First-principles data

r2SCAN+rVV10 run on GeP (R3m) finished: mean Bader charge (Ge) = 0.51 e, mean Bader charge (P) = -0.51 e
DFT (r2SCAN) run on Ba2SrPd2 (Immm) finished: mean Bader charge (Ba) = 1.01 e, mean Bader charge (Sr) = 1.16 e, mean Bader charge (Pd) = -1.59 e
DFT (r2SCAN) run on Sr5Ga6 (Cmmm) finished: mean Bader charge (Sr) = 1.31 e, mean Bader charge (Ga) = -1.09 e
r2SCAN+rVV10 run on Au2 Ba3 (R-3m, #166) finished: mean Bader charge (Ba) = 0.95 e, mean Bader charge (Au) = -1.42 e
DFT (r2SCAN) run on Bi2 O2 S1 (Pnnm, #58) finished: mean Bader charge (Bi) = 1.81 e, mean Bader charge (O) = -1.24 e, mean Bader charge (S) = -1.14 e
r2SCAN+U run on CaCo3Pd4O12 (Im-3) finished: mean Bader charge (Ca) = 1.65 e, mean Bader charge (Co) = 1.49 e, mean Bader charge (Pd) = 1.42 e, mean Bader charge (O) = -0.98 e
DFT (r2SCAN) run on Cu3 Rh3 Se8 (R-3m, #166) finished: mean Bader charge (Cu) = 0.50 e, mean Bader charge (Rh) = 0.36 e, mean Bader charge (Se) = -0.32 e
DFT (r2SCAN) run on Pr2MoC2 (P42/mnm) finished: mean Bader charge (Pr) = 1.30 e, mean Bader charge (Mo) = 0.81 e, mean Bader charge (C) = -1.70 e
DFT (r2SCAN) run on Ni2AsTe (P-6m2) finished: mean Bader charge (Ni) = 0.11 e, mean Bader charge (As) = -0.17 e, mean Bader charge (Te) = -0.04 e
DFT (r2SCAN) run on TiNbCAs (P63mc) finished: mean Bader charge (Ti) = 1.59 e, mean Bader charge (Nb) = 1.51 e, mean Bader charge (C) = -1.94 e, mean Bader charge (As) = -1.16 e
r2SCAN+rVV10 run on Ba1 Sb1 Sn1 (P4/nmm, #129) finished: mean Bader charge (Ba) = 1.30 e, mean Bader charge (Sn) = -0.12 e, mean Bader charge (Sb) = -1.18 e
DFT (r2SCAN) run on Ga1 Ta2 Zr1 (Cmcm, #63) finished: mean Bader charge (Zr) = 1.31 e, mean Bader charge (Ta) = 0.08 e, mean Bader charge (Ga) = -1.48 e
DFT (r2SCAN) run on Ga5 Ni1 (I4/mcm, #140) finished: mean Bader charge (Ni) = -0.52 e, mean Bader charge (Ga) = 0.10 e
DFT (r2SCAN) run on Co2 Ni5 V1 (Fmm2, #42) finished: mean Bader charge (V) = 1.10 e, mean Bader charge (Co) = 0.10 e, mean Bader charge (Ni) = -0.26 e
r2SCAN+rVV10 run on Ag1 Br4 Ca1 Li1 (Imma, #74) finished: mean Bader charge (Li) = 0.91 e, mean Bader charge (Ag) = 0.51 e, mean Bader charge (Ca) = 1.56 e, mean Bader charge (Br) = -0.74 e
DFT (r2SCAN) run on V4MoFe (P4/mmm) finished: mean Bader charge (V) = 0.41 e, mean Bader charge (Mo) = -0.74 e, mean Bader charge (Fe) = -0.89 e
r2SCAN+U run on Fe3 Mo1 O12 Sr4 (Im-3m, #229) finished: mean Bader charge (Sr) = 1.64 e, mean Bader charge (Fe) = 1.94 e, mean Bader charge (Mo) = 2.90 e, mean Bader charge (O) = -1.28 e
r2SCAN+rVV10 run on As1 S1 Se1 (P21, #4) finished: mean Bader charge (As) = 0.75 e, mean Bader charge (Se) = -0.16 e, mean Bader charge (S) = -0.59 e
r2SCAN+U run on Fe1 Mn2 O4 (C2/m, #12) finished: mean Bader charge (Mn) = 1.70 e, mean Bader charge (Fe) = 1.76 e, mean Bader charge (O) = -1.29 e
r2SCAN+U run on Ba2 Ce1 O6 U1 (C2/m, #12) finished: mean Bader charge (Ba) = 1.57 e, mean Bader charge (Ce) = 2.09 e, mean Bader charge (U) = 2.77 e, mean Bader charge (O) = -1.33 e
DFT (r2SCAN) run on Ba1 Ca2 Sr2 (P4/mbm, #127) finished: mean Bader charge (Ba) = 0.72 e, mean Bader charge (Sr) = 0.59 e, mean Bader charge (Ca) = -0.95 e
r2SCAN+U run on Ag5 F12 Ni2 (C2/m, #12) finished: mean Bader charge (Ag) = 1.09 e, mean Bader charge (Ni) = 1.48 e, mean Bader charge (F) = -0.70 e
r2SCAN+rVV10 run on La1 Rb1 Si1 Te4 (P21/m, #11) finished: mean Bader charge (Rb) = 0.82 e, mean Bader charge (La) = 1.76 e, mean Bader charge (Si) = 0.96 e, mean Bader charge (Te) = -0.88 e
DFT (r2SCAN) run on Ca1 Ga2 Pt4 (P42/mnm, #136) finished: mean Bader charge (Ca) = 1.46 e, mean Bader charge (Pt) = -0.69 e, mean Bader charge (Ga) = 0.65 e
DFT (r2SCAN) run on Sc2Ru5GaB2 (P4/mbm) finished: mean Bader charge (Sc) = 1.59 e, mean Bader charge (Ru) = -0.55 e, mean Bader charge (Ga) = 0.22 e, mean Bader charge (B) = -0.33 e
DFT (r2SCAN) run on Sc6SnGe2S3 (C2/m) finished: mean Bader charge (Sc) = 1.61 e, mean Bader charge (Sn) = -1.49 e, mean Bader charge (Ge) = -1.82 e, mean Bader charge (S) = -1.51 e
r2SCAN+rVV10 run on Ba6 H2 I1 N3 (P-3m1, #164) finished: mean Bader charge (Ba) = 1.31 e, mean Bader charge (N) = -1.84 e, mean Bader charge (H) = -0.77 e, mean Bader charge (I) = -0.78 e
r2SCAN+rVV10 run on C8H8N2OS (P-1) finished: mean Bader charge (C) = 0.31 e, mean Bader charge (H) = 0.17 e, mean Bader charge (O) = -1.17 e, mean Bader charge (N) = -1.33 e, mean Bader charge (S) = -0.07 e
DFT (r2SCAN) run on fcc Fe (Fm-3m, #225) finished: mean Bader charge (Fe) = 0.00 e
DFT (r2SCAN) run on Mg3Co2Si (Fd-3m) finished: mean Bader charge (Mg) = 1.46 e, mean Bader charge (Co) = -1.83 e, mean Bader charge (Si) = -0.71 e
DFT (r2SCAN) run on Pt1 Ru1 Ti2 (Cmcm, #63) finished: mean Bader charge (Ti) = 1.50 e, mean Bader charge (Ru) = -1.11 e, mean Bader charge (Pt) = -1.89 e
DFT (r2SCAN) run on H9 Li2 Re1 (Cm, #8) finished: mean Bader charge (Li) = 0.91 e, mean Bader charge (Re) = 1.17 e, mean Bader charge (H) = -0.33 e